First-principles data

Crystal & Symmetry & Functional & Result \\
\hline
HfPtZn2 & F-43m & r2SCAN meta-GGA & cell volume (16 atoms) 253.9 Å³ \\
TiTaSb & I4/mmm & r2SCAN meta-GGA & cell volume 233.4 Å³; number of formula units Z 4 \\
Hf2Sb & I4/mmm & rMS-RPBEl & cell volume (6 atoms) 128.9 Å³ \\
In & I4/mmm & PBE+D3(BJ) & cell volume 52.78 Å³; number of atoms in the cell 2 \\
Cs3RbGd4Se8 & R-3m & HISS & cell volume (hexagonal axes) 1571 Å³; number of atoms in the cell 48 \\
Ba2ZrSnO6 & P4/mmm & rigid-ion Morse (force field) & cell volume 144.1 Å³; number of atoms in the cell 10 \\
Ge2Sn5C & Pmm2 & r2SCAN meta-GGA & cell volume 213.2 Å³; number of atoms in the cell 8 \\
La3YTi4O14 & R-3m & r2SCAN meta-GGA & cell volume (hexagonal axes) 830.3 Å³; number of formula units Z 3; volume per atom 12.58 Å³ \\
B2CV6 & R-3 & GGA-PBEsol & cell volume (hexagonal axes) 294.8 Å³; number of atoms in the cell 27 \\
Ti2Be2Al & Fdd2 & r2SCAN meta-GGA & cell volume (Z = 8) 536.0 Å³ \\
Al2Ge & Cmcm & r2SCAN meta-GGA & cell volume (36 atoms) 700.6 Å³; volume per atom 19.46 Å³ \\
rock-salt CdS & Fm-3m & WC & cell volume (Z = 4) 158.5 Å³ \\
Ga3Al2P4Sb & R3m & GGA-PBEsol & cell volume (hexagonal axes, 30 atoms) 653.7 Å³; volume per atom 21.79 Å³ \\
CaMn2O3 & Cmmm & CHGNet 0.3.0 (machine-learned potential) & cell volume (Z = 2) 164.0 Å³ \\
CdHgTe2 & P-4m2 & PBE+D3(BJ) & cell volume 136.7 Å³; number of formula units Z 1 \\
Zr2TiO3 & P-62m & GGA-PBE & cell volume (Z = 1) 73.98 Å³; volume per atom 12.33 Å³ \\
Rb2PbGe & C2 & r2SCAN+rVV10 & cell volume (32 atoms) 1267 Å³ \\
LaTeS & Cmce & r2SCAN meta-GGA & cell volume 733.4 Å³; number of atoms in the cell 24 \\
CoGaAl2 & Cm & r2SCAN meta-GGA & cell volume (Z = 8) 458.9 Å³; volume per atom 14.34 Å³ \\
Hf2RhNiCu2Al2 & P-4m2 & SG4 & cell volume (8 atoms) 116.0 Å³ \\
MoSi2P2Te2 & P-6m2 & r2SCAN+rVV10 & cell volume (Z = 1) 158.9 Å³ \\
ZrHf2Nb2N5 & R3m & PET-OMAD-S (machine-learned potential) & cell volume (hexagonal axes, Z = 3) 332.5 Å³ \\
ScAsO4 & Pbcn & GGA-PBEsol & cell volume 254.7 Å³; number of atoms in the cell 24 \\
Sr3Be2ZnSi3 & Cmcm & r2SCAN meta-GGA & cell volume 804.6 Å³; number of formula units Z 4; volume per atom 22.35 Å³ \\